Calculated properties

When monoclinic NH₄Ni(HCO₂)Cl₂ in C2/c is calculated with r2SCAN+U+rVV10, the net moment is 2.00 μB/formula unit.